We ran EAM (force field) on L10 NiFe in P4/mmm (+3% uniaxial strain along [100], other dimensions held) and found that its wavenumber of the lowest-lying optical phonon at the Brillouin zone centre (negative if imaginary) is 331.5 1/cm.